Q: What does vdW-DF3-opt2 give for Si3C [No. 115] (+0.8% (001) biaxial strain)?
A: The density of states within about 0.2 eV of the Fermi energy is 0.102 states/eV per atom, the ΔE vs. the undeformed cell is 1.190 meV per atom and the mean in-plane stress (negative in compression) is 1.735 GPa.

Task: estimate the AM05 result for FeMnO3 [P21/m].
Answer: density of states within about 0.2 eV of the Fermi energy 0.402 states/eV per atom, DOS spin polarization near EF -97.35 % and maximum local spin moment 3.656 μ_B

Q: What does r2SCAN+SOC give for MgCaAuAg [No. 216]?
A: The density of states within about 0.2 eV of the Fermi energy is 0.426 states/eV per atom and the mean Fermi velocity ⟨vF⟩ is 8.230 10⁵ m/s.

Q: What does DFT-PBEsol give for Mn3AgAl4 [No. 47] (keeping the Mn3CuAl4 lattice)?
A: The density of states within about 0.2 eV of the Fermi energy is 0.828 states/eV per atom, the DOS spin polarization near EF is -60.66 % and the maximum local spin moment is 1.587 μ_B.

Task: estimate the r2SCAN+SOC result for the Ba2PtAuAl4(010) surface [No. 38] (film thickness 10.7 Å).
Answer: density of states within about 0.2 eV of the Fermi energy 0.530 states/eV per atom

Q: What does HSEsol give for PtTe [No. 160]?
A: The density of states within about 0.2 eV of the Fermi energy is 0.343 states/eV per atom.

Task: estimate the DFT-PBEsol result for Ge3S2Te4 [P3m1].
Answer: density of states within about 0.2 eV of the Fermi energy 0.682 states/eV per atom

Q: What does DFT-HSE06 give for W2TiS6 [No. 187]?
A: The density of states within about 0.2 eV of the Fermi energy is 0.098 states/eV per atom.

Task: estimate the DFT-PBEsol result for BaMgPd2Zn2 [No. 164] (+0.5% (11-20) biaxial strain).
Answer: density of states within about 0.2 eV of the Fermi energy 0.418 states/eV per atom, ΔE vs. the undeformed cell 0.280 meV per atom and mean in-plane stress (negative in compression) 0.372 GPa

Task: estimate the DFT-r2SCAN result for Hf4CoPd [No. 123].
Answer: density of states within about 0.2 eV of the Fermi energy 0.756 states/eV per atom, DOS spin polarization near EF 3.00 % and maximum local spin moment 1.353 μ_B

Q: What does HSE12s give for WRu2Pt [No. 38] (-3% (001) biaxial strain)?
A: The density of states within about 0.2 eV of the Fermi energy is 0.429 states/eV per atom.

Task: estimate the WC result for CaPd2Ga3 [P6/mmm].
Answer: density of states within about 0.2 eV of the Fermi energy 0.482 states/eV per atom

Task: estimate the r2SCAN+rVV10 result for Sr2AgAuCo2Si4 [No. 21].
Answer: density of states within about 0.2 eV of the Fermi energy 0.381 states/eV per atom, DOS spin polarization near EF -7.26 % and maximum local spin moment 1.586 μ_B

Task: estimate the DFT-HSE06 result for ScPd2Mg2 [No. 164] (keeping the ScPd2In2 lattice).
Answer: density of states within about 0.2 eV of the Fermi energy 0.457 states/eV per atom

Q: What does WC give for the RhCu3(100) surface [No. 139] (film thickness 7.3 Å)?
A: The density of states within about 0.2 eV of the Fermi energy is 0.861 states/eV per atom.

Task: estimate the GFN1-xTB (tight binding) result for 1T-niobium diselenide (uniaxial strain ε = -0.75% along [1-100]).
Answer: density of states within about 0.2 eV of the Fermi energy 1.206 states/eV per atom and mean Fermi velocity ⟨vF⟩ 2.072 10⁵ m/s